Calculated properties

We ran r²SCAN+rVV10 on TaAg$_{2}$NaSe$_{4}$ (I$\bar{4}$2m) and found that its density is 6.18 g/cm³, its energy above competing phases is 3 meV/atom and its cohesive energy is 4.00 eV/atom.

We ran r²SCAN+rVV10 on Rb3K5Be8O12 (R3) and found that its density is 3.17 g/cm³, its energy above competing phases is 13 meV/atom and its cohesive energy is 4.91 eV/atom.

We ran r²SCAN on Bi$_{4}$K$_{3}$Te$_{8}$ (R$\bar{3}$m) and found that its density is 5.71 g/cm³, its energy above competing phases is 88 meV/atom, its cohesive energy is 2.54 eV/atom and its states at Fermi level is 0.68 per eV per atom.

When B2 ZnY (Pm$\bar{3}$m) (-1% (001) biaxial strain) is calculated with GGA-PBEsol, the density is 5.923 g/cm³, the mean distance to the nearest neighbour is 3.040 Å, the shortest distance from Y to its first shell of neighbours is 3.040 Å and the longest distance from Y to its first shell of neighbours is 3.040 Å.

We ran r²SCAN on CdPdCa (Pnma) and found that its density is 6.42 g/cm³, its energy above competing phases is -17 meV/atom, its cohesive energy is 3.05 eV/atom and its states at Fermi level is 0.40 per eV per atom.

We ran r²SCAN on Mn$_{2}$OTe (P4/mmm) and found that its density is 5.91 g/cm³ and its cohesive energy is 4.03 eV/atom.

We ran r²SCAN+D4 on NbSeBr (C2/m) and found that its density is 5.78 g/cm³ and its states at Fermi level is 0.246 per eV per atom.

We ran r²SCAN on BiLiGeO$_{4}$ (I$\bar{4}$) and found that its density is 6.75 g/cm³, its energy above competing phases is 107 meV/atom and its cohesive energy is 4.42 eV/atom.

We ran r²SCAN on In$_{3}$Ho (Pm$\bar{3}$m) and found that its density is 8.76 g/cm³, its energy above competing phases is -80 meV/atom and its states at Fermi level is 0.47 per eV per atom.

When IrOsHoP$_{2}$ (P4/nmm) is calculated with r²SCAN, the density is 12.71 g/cm³, the energy above competing phases is 29 meV/atom and the states at Fermi level is 0.27 per eV per atom.

When H$_{3}$AsO$_{3}$ (P$\bar{3}$) is calculated with r²SCAN+rVV10, the density is 2.29 g/cm³ and the cohesive energy is 3.75 eV/atom.

We ran r²SCAN on LuPdZn2 (Cmcm) and found that its density is 9.79 g/cm³, its cohesive energy is 3.44 eV/atom and its states at Fermi level is 0.496 per eV per atom.

In the lab, BP (zincblende, F-43m) shows a density of 2.94 g/cm³. We ran r²SCAN on BP (P6$_{3}$/mmc) and found that its density is 3.369 g/cm³, its mean distance to the nearest neighbour is 2.176 Å, its lattice constant a is 3.069 Å, its lattice constant c is 5.049 Å and its shortest distance from B to another atom is 2.176 Å.

We ran r²SCAN+rVV10 on Th$_{3}$PbSi$_{4}$O$_{16}$ (P$\bar{4}$m2) and found that its density is 6.74 g/cm³, its energy above competing phases is 57 meV/atom and its cohesive energy is 6.83 eV/atom.

When Be$_{3}$Ni$_{2}$Nb (P6/mmm) is calculated with r²SCAN, the density is 6.16 g/cm³, the energy above competing phases is 196 meV/atom, the cohesive energy is 4.74 eV/atom and the states at Fermi level is 0.48 per eV per atom.

When CrRb$_{2}$Cl$_{2}$F$_{4}$ (I4/mmm) is calculated with r²SCAN+U, the density is 3.31 g/cm³ and the energy above competing phases is 61 meV/atom.